crystal; space group; expt.; theory; result
body-centered cubic vanadium; -; shear modulus 46.4 GPa, Young's modulus 128 GPa (293 K); r2SCAN+rVV10; "shear modulus 31 GPa; Young's modulus 88 GPa"
HfPd₉Ag₂; P4/mmm; -; r2SCAN meta-GGA; "shear modulus 53.4 GPa; Young's modulus 145 GPa; Poisson ratio 0.36; density 12 g/cm³; hydrostatic bulk modulus 167 GPa; universal anisotropy index 1.4"